Computed values

Formula & Symmetry & Functional & DOS within ~0.2 eV of EF [states/eV per atom] \\
\hline
Hf4VN4 & I4/m, #87 & r2SCAN+SOC & 0.358 \\
PbZnSnS3 & P3m1, #156 & PBEsol & 0.058 \\